Simulation summary

r²SCAN+SOC predicts that Co5Ni (space group C2/m) has a spin-only magnetisation of 1.80 T.